Computed values

Cr1 Cs1 F4 (P-62m)
functional: PET-OMat-S (machine-learned potential)
cell volume V (18 atoms): 332.1 Å³

B1 Cs1 Se3 Sn1 (P-1)
functional: r²SCAN
cell volume V (12 atoms): 408.1 Å³

BN (boron nitride) (Fmm2)
functional: LDA
unit cell volume (8 atoms): 70.69 Å³

Al4N2PAs (I-42m)
functional: r²SCAN
unit cell volume (16 atoms): 243.3 Å³

Ir1 P1 S1 (P2_13)
functional: r²SCAN+D3(BJ)-ATM
unit cell volume: 180.6 Å³
number of atoms in the cell: 12

LiTaO3 (P4/mbm)
functional: PBE
unit cell volume (Z = 2): 116.2 Å³

Ta3NbRu4 (I4/mmm)
functional: SevenNet-l3i5 (machine-learned potential)
unit cell volume (16 atoms): 257.7 Å³

Sr2N (P-3m1)
functional: PBEsol
cell volume (Z = 1): 85.89 Å³

K1 Pt2 Se3 (R-3m)
functional: r²SCAN
cell volume V (hexagonal axes): 927.0 Å³
number of formula units Z: 6

Cs1 Hg1 O4 P1 Xe1 (C2)
functional: r²SCAN+rVV10
cell volume V: 372.5 Å³
number of atoms in the cell: 16

Al2SnS4 (P43212)
functional: r²SCAN+rVV10
unit cell volume (28 atoms): 647.6 Å³

K3 S2 Se2 Ta1 (Fmm2)
functional: r²SCAN+rVV10
unit-cell volume: 963.2 Å³
number of formula units Z: 4

Al1 Ir3 Mn3 Ta3 Tl2 (Imm2)
functional: PBEsol
unit cell volume: 360.4 Å³
number of atoms in the cell: 24

InGa2As3 (C222)
functional: GFN1-xTB (tight binding)
unit cell volume (24 atoms): 585.5 Å³

InBPSb (R3m)
functional: MACE-MPA-0 (machine-learned potential)
unit cell volume (hexagonal axes): 267.9 Å³
number of formula units Z: 3

KNbCl6 (potassium hexachloroniobate(V)) (I-4m2)
functional: PBE+D3(BJ)
cell volume: 472.2 Å³
number of formula units Z: 2
volume per atom: 29.51 Å³

ordered InSe0.75S0.25 (R3m)
functional: r²SCAN+rVV10
unit cell volume (hexagonal axes): 1377 Å³
number of atoms in the cell: 48
volume per atom: 28.68 Å³

Ge2 Pb2 S2 Se1 Te3 (Cm)
functional: LDA
unit cell volume: 520.0 Å³
number of formula units Z: 2

Ho2Ni12As7 (P-6)
functional: PBE
unit cell volume: 289.2 Å³
number of atoms in the cell: 21

Zn3Al2Se6 (R3)
functional: PBEsol
cell volume V (hexagonal axes, 33 atoms): 770.9 Å³

Ba2 Nd1 O6 Ru1 (Fm-3m)
functional: PBEsol
cell volume (40 atoms): 578.8 Å³
volume per atom: 14.47 Å³

CdSnGe2O7 (C2)
functional: LDA
unit-cell volume: 278.5 Å³
number of formula units Z: 2

Cs2 Sc1 Se4 Y1 (P-3m1)
functional: PBEsol
unit-cell volume (8 atoms): 237.3 Å³
volume per atom: 29.66 Å³

Y3ScBi4O12 (Pm)
functional: r²SCAN+D3(BJ)
unit-cell volume: 297.7 Å³
number of atoms in the cell: 20

In2 Pt1 (Fm-3m)
functional: PBE
cell volume: 270.6 Å³
number of atoms in the cell: 12

In3GaS6 (R3)
functional: PBEsol
volume of the unit cell (hexagonal axes): 627.1 Å³
number of atoms in the cell: 30

Cr5 Li13 O18 (C2/c)
functional: r²SCAN+U+rVV10
unit cell volume (Z = 4): 1175 Å³

Cr1 Pd1 Pt2 (P4/mmm)
functional: LDA
unit-cell volume (Z = 1): 55.68 Å³

Mg1 O1 Zr3 (Pm-3m)
functional: HSE06
unit cell volume: 90.52 Å³
number of formula units Z: 1

ordered Ba0.5Sr0.5TiO3 (Fm-3m)
functional: rigid-ion Morse (force field)
cell volume V: 498.5 Å³
number of atoms in the cell: 40

Fe1 Rh1 Ta1 (P6_3/mmc)
functional: MS-PBEl
conventional cell volume (Z = 2): 81.94 Å³

As1 Br1 Hg3 S4 (P6_3mc)
functional: rev-vdW-DF2
unit cell volume: 456.1 Å³
number of formula units Z: 2